{"compound": "pyrochlore-type La2Zr2O7", "method": "PBEsol, quasi-harmonic to first order, at constant pressure", "isobaric heat capacity Cp at 300 K (PBEsol) [J/(mol K)]": 229}
{"compound": "HoPd5Ge3", "space_group": "Amm2, no. 38", "method": "PBEsol, quasi-harmonic to first order, at constant pressure, with the electrons' part, if any", "isobaric heat capacity Cp at 300 K (PBEsol) [J/(mol K)]": 225.9}
{"compound": "GaGe3Si6", "space_group": "I-4m2, no. 119", "method": "PBEsol, quasi-harmonic to first order, at constant pressure", "isobaric heat capacity Cp at 300 K (PBEsol) [J/(mol K)]": 216}
{"compound": "InSn7", "space_group": "P-43m, no. 215", "method": "PBEsol, quasi-harmonic to first order, at constant pressure, with the electrons' part, if any", "isobaric heat capacity Cp at 300 K (PBEsol) [J/(mol K)]": 196.0}